We ran r²SCAN+rVV10 on WFe2Ni (I-4m2) and found that its magnetic moment is 0.8 μB per atom.

We ran r2SCAN on TiZrSbP (P6₃mc) (remark: metallic, and in good metals electrons carry most of the heat) and found that its electronic thermal conductivity by Wiedemann Franz at 300 K is 22 W/(m K), its bulk over shear modulus is 1.61, its longitudinal sound speed is 5.97 km/s, its transverse sound speed is 3.48 km/s, its mean sound speed is 3.86 km/s, its Debye temperature is 426 K and its minimum lattice thermal conductivity is 0.99 W/(m K).

We ran PET-MAD-S 1.6 (machine-learned potential) on AlPd₂Pt (Fmmm) and found that its shear modulus (Hill average) is 50.91 GPa, its Young's modulus (Hill average) is 139.1 GPa, its Poisson's ratio (Hill average) is 0.366, its longitudinal speed of sound in a polycrystal is 4.424 km/s, its transverse speed of sound in a polycrystal is 2.035 km/s and its elastic Debye temperature is 278.7 K.

We ran r2SCAN on Al₄In₃MgSr₂ (P4̄m2) and found that its formation energy is -0.3 eV per atom.

When Sr₄SbBr₅ (Immm) is calculated with r²SCAN+rVV10, the mean Bader charge (Sr) is 1.53 e, the mean Bader charge (Sb) is -1.95 e and the mean Bader charge (Br) is -0.83 e.

When Zn₂Sr (P6₃/mmc) is calculated with r2SCAN, the width of hyperbolic range is 0.00 eV and the mean interband ε2 from 800 to 2500 nm is 39.

When AsTe (C2) is calculated with HSE06, the theoretical least direct gap is 1.41 eV, the theoretical band gap with spin-orbit coupling is 1.08 eV and the theoretical least direct gap with spin-orbit coupling is 1.26 eV.

We ran PET-OMAD-S (machine-learned potential) on gallium orthovanadate (I4̄) and found that its lowest optical phonon at the zone centre (negative if imaginary) is 80.13 cm⁻¹.